Simulation summary

| Crystal | Symmetry | System | Functional | Formation energy at the VBM for charge state 0 [eV] | Formation energy at the VBM for charge state -1 [eV] | Formation energy at the VBM for charge state -2 [eV] |
|---|---|---|---|---|---|---|
| La₂ScAlO₆ | P2₁/c | Sc_La defect, at the chemical potential limit most favorable to the defect | r2SCAN with HSE06 band edges | 1.60 | 6.91 | 12.80 |